First-principles data

Within DFT (r2SCAN), scheelite LuNbO4 is found to have a magnetic moment of 0.00 μB per atom. The (010) surface of BiTaO4 in Pnna was studied in DFT (r2SCAN), where its surface ionization potential equals 5.59 eV. BaNiScSe3 in #2 was studied in r2SCAN+rVV10, where its me* along a equals 1.7 m0, its me* at 15° from the (010) plane normal equals 4.0 m0 and its electron m* at 15° relative to the c axis equals 5.8 m0. Cs2PdI2Cl4 in #139 was studied in r2SCAN+rVV10 and r2SCAN, where its Fröhlich polaron constant α of conduction electrons equals 1.83, its polaronic binding energy of a conduction electron equals 23 meV, its m*_pol (electron) equals 0.34 m0, its valence-band Fröhlich constant equals 3.55 and its hole-polaron binding energy Eb equals 46 meV. Cs2SrCaCl6 in #225 was studied in r2SCAN+rVV10, where its E_form equals -2.69 eV atom⁻¹. Y5Ag2 in #15 was studied in DFT (r2SCAN), where its maximum ρλ over the transport axes equals 63.6 ×10⁻¹⁶ Ω m². KTlIn2Cl4 in #10 (in the RbTlIn2Cl4 lattice) was studied in DFT (PBEsol) (remark: without LO-TO splitting), where its maximum zone-center phonon frequency (no LO-TO splitting) equals 145 cm⁻¹. Within hybrid DFT (HSE06), NaLiNi2F6 in #146 is found to have a magnitude of the largest Ni magnetic moment within atomic spheres of 1.75 Bohr magnetons. Within DFT (r2SCAN), TeO3 in #62 (at T = 300 K) is found to have a frequency below which phonons contribute 50% of κL in 100 nm grains of 125 cm⁻¹ and a frequency below which phonons contribute 90% of κL in 100 nm grains of 220 cm⁻¹. Co2GaGe in #225 was studied in DFT (r2SCAN) (remark: doubtful: it includes the strain energy of another functional's geometry), where its E_form equals -0.10 eV atom⁻¹. Within DFT (r2SCAN), CrSnS2 in #166 is found to have a bulk modulus B0 of 68 GPa. Within r2SCAN+U, BaMnV2O8 in C2/m is found to have an E_above_hull of 0.0 meV/atom and a mass per unit volume of 4.01 g/cc.